Simulation summary

formula	space group	system	theory	remark	result	lab value
rhombohedral Te2As2S	R-3m, rhombohedral	-	r²SCAN+D3(BJ)	-	volume 25.4 Å³ per atom	-
monoclinic thallium manganese chromium oxide (TlMnCr2O8)	C2/m, monoclinic	-	HSE06	-	sizes of the largest moments within atomic spheres (Mn) 3.30 μB	-
monoclinic lithium calcium osmium oxide (Li2CaOsO6)	P21/c, monoclinic	Mössbauer signal from 189Os nuclei	r²SCAN	-	isomer shift against a source of ¹⁸⁹Ir (Os) -2.78 mm/s	-
orthorhombic intermetallic LaGa2Al4	Cmmm, orthorhombic	-	r²SCAN	-	reflectance (450 nm) 68 %; reflectance (550 nm) 73 %; reflectance (633 nm) 71 %; reflectance (650 nm) 70 %	-
orthorhombic intermetallic TaZn5	Cmmm, orthorhombic	-	r²SCAN	-	elastic constant (C44) 69.1 GPa; elastic constant (C55) 69.1 GPa; elastic constant (C66) 87.4 GPa	-
monoclinic intermetallic Nb5Ru6In	P2/m, monoclinic	-	r²SCAN	-	absorption of a small sphere in water (400 to 700 nm) 7.3 μm²/μm³; absorption of a small sphere in water (700 to 1350 nm) 3.6 μm²/μm³	-
monoclinic MgAlSiN3	P21, monoclinic	-	PBEsol	-	lowest optical phonon at the zone centre (negative if imaginary) 232.9 cm⁻¹; mean electronic relative permittivity 4.469; long-wavelength refractive index (mean over directions) 2.114	-
zinc-blende SiGe	-	C_Si–As_Si center, an ordered alloy	r²SCAN	As_Si–C_Si(+1) can rearrange into a lower defect; at or just beyond a band edge in HSE06	transition level above valence band (+1/0) 0.80 eV	-
triclinic C2H6MnO6P2	P-1, triclinic	at 300 K	r²SCAN+rVV10	-	lattice thermal conductivity 2.1 W/(m K); isotopically pure lattice thermal conductivity 2.1 W/(m K); lattice thermal conductivity in 100 nm grains 1.8 W/(m K); lattice thermal diffusivity 1.0 mm²/s; isochoric heat capacity 2.08 MJ/(m³ K); heat capacity weighted anharmonic linewidth percent of frequency 4.8	-
trigonal rubidium lithium indium iodide (RbLiIn2I8)	P-3, trigonal	-	r²SCAN+rVV10	-	band centre from the valence band top (filled shells, I 5p) -1.27 eV	-
tetragonal hafnium zirconium germanide (HfZrGe)	I4/mmm, tetragonal	-	r²SCAN	-	electrons per atom (filled shells, Hf 5d) 3.2; band centre from the Fermi level (filled shells, Hf 5d) -1.84 eV; electrons per atom (filled shells, Zr 4d) 3.0; band centre from the Fermi level (filled shells, Zr 4d) -1.73 eV; electrons per atom (filled shells, Ge 4s) 1.3; band centre from the Fermi level (filled shells, Ge 4s) -8.93 eV	-
trigonal Nb2Mo2SSe7	P3m1, trigonal	-	rVV10	-	lowest optical phonon at the zone centre (negative if imaginary) 14.07 cm⁻¹	-
triclinic C24H40CoN2Si2	P-1, triclinic	-	r²SCAN+rVV10	-	field gradient Vzz (N) -10.9 ×10²¹ V/m²; field gradient's asymmetry (N) 0.01; quadrupole coupling size (N) 5.37 MHz; highest NQR line (N) 4.04 MHz; field gradient Vzz (Co) -13.6 ×10²¹ V/m²; field gradient's asymmetry (Co) 0.75	-
cubic sodium gold chloride (Na2AuCl)	Fm-3m, cubic	-	HSE06	-	volume 23.6 Å³ per atom	-
rhombohedral RaGe7P12	R-3, rhombohedral	-	r²SCAN	-	field gradient Vzz (Ra) -8.02 ×10²¹ V/m²; field gradient's asymmetry (Ra) 0.00	-
rhombohedral CdAl4As4S	R3m, rhombohedral	-	r²SCAN	-	r2SCAN gap without the coupling 1.96 eV	-
chalcopyrite BeSiAs2	-	-	r²SCAN	-	electron effective mass 0.34 electron masses	-
AgZn2GaSe4	I-42m	-	HSE06	-	volume 24.1 Å³ per atom	-
YNbS4	I41/a	-	PBEsol+DMFT	-	largest lasting moment of a d shell in the paramagnet 0.000 μB; largest instantaneous moment of a d shell 1.641 μB	-
Fe4Co3	I4/mmm	-	r²SCAN	-	interband ε2 (0.5 eV) 19; interband ε2 (0.75 eV) 12; interband ε2 (1 eV) 17; interband ε2 (1.25 eV) 22; interband ε2 (1.5 eV) 18; interband ε2 (2 eV) 16	-
orthorhombic intermetallic Rh2PtZn8	Immm, orthorhombic	-	r²SCAN	-	plasma frequency 5.26 eV; rms Fermi velocity 7.21 ×10⁵ m/s; resistivity times mean free path 13.4 ×10⁻¹⁶ Ω m²; lowest plasma frequency 3.73 eV; highest plasma frequency 6.45 eV; resistivity times mean free path along best axis 9.56 ×10⁻¹⁶ Ω m²	-
monoclinic strontium orthoarsenate	P21/c, monoclinic	-	r²SCAN	-	electrons per atom (filled shells, As 4s) 0.5; band centre from the valence band top (filled shells, As 4s) -7.27 eV; electrons per atom (filled shells, As 4p) 1.2; band centre from the valence band top (filled shells, As 4p) -3.83 eV; electrons per atom (filled shells, O 2p) 5.1; band centre from the valence band top (filled shells, O 2p) -1.54 eV	-
cubic yttrium silver nickel oxide (YAg3Ni4O12)	Im-3, cubic	-	r²SCAN+U	-	magnetic moment 0.20 μB per atom	-
rhombohedral cadmium(II) telluride	R-3m, rhombohedral	-	r²SCAN shifted to the HSE06 gap + spin-orbit coupling	-	refractive index at long wavelengths 2.61; electronic permittivity 6.80; refractive index at 589 nm 3.07; birefringence at long wavelengths 0.061; birefringence at 589 nm 0.237; onset of direct absorption at 1 per μm 2.05 eV	CdTe (F-43m): refractive index = 2.6 (approximate); CdTe (phase not stated): electronic permittivity = 7.2 (single crystal, 80 K, polished on pitch, infrared reflectivity)
orthorhombic calcium indium nitride (Ca2InN)	Cmcm, orthorhombic	-	r²SCAN	-	resistivity at 300 K of a square wire 8 nm wide in r2SCAN, with any correction for spin-orbit coupling 81.3 μΩ cm; Drude lifetime of the electrons at 300 K in r2SCAN, with any correction for spin-orbit coupling 5.9 fs; phonon-limited resistivity at 77 K by Ziman's formula in r2SCAN, with any correction for spin-orbit coupling 23.36 μΩ cm; plasma energy in r2SCAN, with any correction for spin-orbit coupling 2.84 eV; rise of the phonon-limited resistivity with temperature at 300 K 0.344 % per K; ratio of the highest to the lowest resistivity by direction in r2SCAN, with any correction for spin-orbit coupling 45.63	-
tetragonal lanthanum copper gallium silicide (LaCu2GaSi)	I4mm, tetragonal	-	r²SCAN	-	electrons per atom (filled shells, La 5d) 2.3; band centre from the Fermi level (filled shells, La 5d) -2.47 eV; electrons per atom (filled shells, La 4f) 0.2; band centre from the Fermi level (filled shells, La 4f) -1.96 eV; electrons per atom (filled shells, Cu 3d) 9.7; band centre from the Fermi level (filled shells, Cu 3d) -3.34 eV	-
I41/amd GdVO4(110) on I-42d MgSiAs2(100)	-	-	r²SCAN+rVV10	-	work of separation 0.81 J/m²; shortest distance across 1.72 Å; interface dipole -0.28 eV	-
tetragonal magnesium iridium silicide (MgIr2Si)	P4/mmm, tetragonal	-	r²SCAN	-	field gradient Vzz (Mg) -0.03 ×10²¹ V/m²; field gradient's asymmetry (Si) 0.00	-
monoclinic strontium aluminum germanide (Sr3Al2Ge4)	C2/m, monoclinic	holes	r²SCAN + spin-orbit coupling	The undoped crystal's own electrons and holes change the coefficient by 10 μV/K or more up to 10¹⁹ per cm³ at 300 K, up to 10²⁰ at 600 K and up to 10²⁰ at 900 K, and the second set's often at heavier doping and lower temperature too. Those values, of which some even have their sign reversed, hang on the overlap, and on giving electrons and holes the same relaxation time. r2SCAN can close a real gap. HSE06 gives these bands no gap	highest power factor over relaxation time (with a coefficient of at least 100 microvolt per K, 900 K) 29 ×10¹⁰ W/(m K² s)	-
LaAgO2	P63/mmc	(11-20) surface, ending in LaAgO2 over LaAgO2	r²SCAN	-	outer atoms move out from slab middle (Ag) -0.30 Å; outer atoms move out from slab middle (La) -0.15 Å; outer atoms move out from slab middle (O) -0.21 Å	-
Ba5Mg2Sb5F	Cmcm	-	HSE06	-	calculated band gap 0.37 eV	-
Cu4In3Sn	Pmm2	-	r²SCAN	-	colour CIELAB (L*) 89; colour CIELAB (a*) -2; colour CIELAB (b*) 0.00; colour CIELAB (C*) 2	-